Q: What does Eliashberg theory (on r2SCAN's linear response, with PBEsol's spin-orbit correction) give for Hf$_3$NbRe$_3$Os [P4mm, no. 99] (spin-orbit: if heavy)?
A: The superconducting critical temperature T$_c$ (isotropic Migdal–Eliashberg, r2SCAN, with any spin–orbit coupling correction) is 0.0 K, the superconducting transition temperature from anisotropic Eliashberg theory in r2SCAN, including any correction for spin-orbit coupling is 0.0 K, the r2SCAN e-ph coupling parameter λ (incl. SOC correction, if any) is 0.27, the α²F-weighted log-average phonon energy from r2SCAN, including any correction for SOC is 17.2 meV, the linear specific heat coefficient γ$_{el}$ (r2SCAN, incl. any SOC correction) is 12.29 mJ/(mol K²) and the λ⟨ω²⟩ is 95 meV².